Formula, Space group, Theory, Result
C₁₁H₁₈BNO₅, "P2₁, No. 4", r2SCAN+rVV10, N NQCC (absolute value) 1.26 MHz; highest ν_NQR(N) 1.23 MHz
GaN₂ZnZr₄, "P6̄m2, No. 187", r2SCAN, Ga NQCC (absolute value) 67.8 MHz; highest ν_NQR(Ga) 33.9 MHz; N-site V_zz -0.28 ×10²¹ V/m²; EFG asymmetry parameter η at the N site 0.00; N NQCC (absolute value) 0.137 MHz; highest ν_NQR(N) 0.103 MHz
CoGaMnO₄, "P4₁22, No. 91", r2SCAN+U, Mn NQCC (absolute value) 35.9 MHz; highest ν_NQR(Mn) 10.2 MHz; Ga-site V_zz 5.66 ×10²¹ V/m²; EFG asymmetry parameter η at the Ga site 0.47; Ga NQCC (absolute value) 23.4 MHz; highest ν_NQR(Ga) 12.1 MHz
LaPdZn4, Pmma, r2SCAN, Pd NQCC (absolute value) 165 MHz; highest ν_NQR(Pd) 47.9 MHz
Ca4PdAg, P4/mcc, r2SCAN, Pd NQCC (absolute value) 110 MHz; highest ν_NQR(Pd) 33.1 MHz
FeTiV₂, "Immm, No. 71", r2SCAN, V NQCC (absolute value) 2.04 MHz; highest ν_NQR(V) 0.435 MHz; Fe-site V_zz 2.40 ×10²¹ V/m²; EFG asymmetry parameter η at the Fe site 0.91
Br₆HgRbTa, "P3̄1c, No. 163", r2SCAN+rVV10, Ta NQCC (absolute value) 184 MHz; highest ν_NQR(Ta) 39.5 MHz; Br-site V_zz 19.4 ×10²¹ V/m²; EFG asymmetry parameter η at the Br site 0.11; Br NQCC (absolute value) 145 MHz; highest ν_NQR(Br) 72.5 MHz
Cs2ZnSiS4, Fddd, r2SCAN+rVV10, Zn NQCC (absolute value) 5.61 MHz; highest ν_NQR(Zn) 1.67 MHz; Si-site V_zz -0.044 ×10²¹ V/m²; EFG asymmetry parameter η at the Si site 0.23; S-site V_zz 9.11 ×10²¹ V/m²; EFG asymmetry parameter η at the S site 0.85
IrKO₈V₂, "C2/m, No. 12", r2SCAN, V NQCC (absolute value) 2.48 MHz; highest ν_NQR(V) 0.502 MHz
Ac₂LiRbS₄, "Cmcm, No. 63", r2SCAN+rVV10, Li NQCC (absolute value) 0.039 MHz; highest ν_NQR(Li) 0.020 MHz; Ac-site V_zz 7.33 ×10²¹ V/m²; EFG asymmetry parameter η at the Ac site 0.34
Al₂Cl₈GaIn, "P3̄m1, No. 164", r2SCAN+rVV10, Ga NQCC (absolute value) 4.32 MHz; highest ν_NQR(Ga) 2.16 MHz; Al-site V_zz -0.93 ×10²¹ V/m²; EFG asymmetry parameter η at the Al site 0.00; Al NQCC (absolute value) 3.30 MHz; highest ν_NQR(Al) 0.989 MHz
Ga₂MgPd₂Ti, "P3̄m1, No. 164", r2SCAN, Ti NQCC (absolute value) 6.70 MHz; highest ν_NQR(Ti) 1.44 MHz; Pd-site V_zz 9.93 ×10²¹ V/m²; EFG asymmetry parameter η at the Pd site 0.00; Pd NQCC (absolute value) 158 MHz; highest ν_NQR(Pd) 47.5 MHz
magnesium dititanate, "Cmcm, No. 63", r2SCAN, Ti NQCC (absolute value) 11.3 MHz; highest ν_NQR(Ti) 2.29 MHz
BaCr₂La₂O₉Ti, "Cmmm, No. 65", r2SCAN+U, La NQCC (absolute value) 15.8 MHz; highest ν_NQR(La) 3.22 MHz; Cr-site V_zz 0.61 ×10²¹ V/m²; EFG asymmetry parameter η at the Cr site 0.28; Cr NQCC (absolute value) 2.22 MHz; highest ν_NQR(Cr) 1.12 MHz
Au₄BaGaIn₂, "R3̄m, No. 166", r2SCAN, In NQCC (absolute value) 109 MHz; highest ν_NQR(In) 18.1 MHz; Ga-site V_zz 2.58 ×10²¹ V/m²; EFG asymmetry parameter η at the Ga site 0.00; Ga NQCC (absolute value) 10.7 MHz; highest ν_NQR(Ga) 5.33 MHz
MgNbO₆Te, "P3̄1c, No. 163", r2SCAN, Nb NQCC (absolute value) 61.2 MHz; highest ν_NQR(Nb) 10.2 MHz; Te-site V_zz 1.26 ×10²¹ V/m²; EFG asymmetry parameter η at the Te site 0.00; O-site V_zz 9.13 ×10²¹ V/m²; EFG asymmetry parameter η at the O site 0.42
As₂BiS₃Sc₆, "C2/m, No. 12", r2SCAN, As NQCC (absolute value) 5.73 MHz; highest ν_NQR(As) 2.92 MHz
C12H10Cl2N2O4Pd, P-1, r2SCAN+rVV10, Cl NQCC (absolute value) 36.0 MHz; highest ν_NQR(Cl) 18.0 MHz
CeGeRbS₄, "P2₁/m, No. 11", r2SCAN+rVV10, Ge NQCC (absolute value) 12.2 MHz; highest ν_NQR(Ge) 2.02 MHz
Ag₂Ca₂LaSn₂, "R3̄m, No. 166", r2SCAN, La NQCC (absolute value) 6.89 MHz; highest ν_NQR(La) 1.48 MHz; Ag-site V_zz 10.0 ×10²¹ V/m²; EFG asymmetry parameter η at the Ag site 0.00; Sn-site V_zz -1.31 ×10²¹ V/m²; EFG asymmetry parameter η at the Sn site 0.00
AsBi₃I₄Sr₈, "R3̄m, No. 166", r2SCAN+rVV10, As NQCC (absolute value) 31.0 MHz; highest ν_NQR(As) 15.5 MHz
Zr3InN, C2/m, r2SCAN, N NQCC (absolute value) 0.124 MHz; highest ν_NQR(N) 0.097 MHz
Sb₂ScZr, "R3̄m, No. 166", r2SCAN+rVV10, Zr NQCC (absolute value) 5.90 MHz; highest ν_NQR(Zr) 1.77 MHz; Sb-site V_zz -0.55 ×10²¹ V/m²; EFG asymmetry parameter η at the Sb site 0.00; Sb NQCC (absolute value) 7.24 MHz; highest ν_NQR(Sb) 2.17 MHz
IrLa₄, "I4₁/amd, No. 141", r2SCAN, La NQCC (absolute value) 36.7 MHz